{"compound": "vertical MoSTe/molybdenum disulfide heterostructure of monolayers", "method": "r2SCAN+rVV10 with HSE06 band edges", "remark": "this method failed a lab check: barrier for holes", "valence band offset of MoS₂ with respect to MoSTe [eV]": -1.390}
{"compound": "vertical antimony telluride/PtSTe heterostructure of monolayers", "method": "r2SCAN+rVV10 with HSE06 band edges", "remark": "this method failed a lab check: barrier for holes", "valence band offset of PtSTe with respect to Sb₂Te₃ [eV]": 0.114}
{"compound": "vertical hafnium nitride chloride/platinum diselenide heterostructure of monolayers", "method": "r2SCAN+rVV10 with HSE06 band edges", "remark": "this method failed a lab check: barrier for holes", "valence band offset of PtSe₂ with respect to HfNCl [eV]": 1.630}
{"compound": "MoTeSe on Mo0.5W0.5Te2", "method": "r2SCAN+rVV10 with HSE06 band edges", "remark": "this method failed a lab check: barrier for holes", "valence band offset of Mo₀.₅W₀.₅Te₂ with respect to MoTeSe [eV]": 0.774}
{"compound": "vertical antimony triiodide/molybdenum ditelluride heterostructure of monolayers", "method": "r2SCAN+rVV10 with HSE06 band edges", "remark": "this method failed a lab check: barrier for holes", "valence band offset of MoTe₂ with respect to SbI₃ [eV]": 1.36}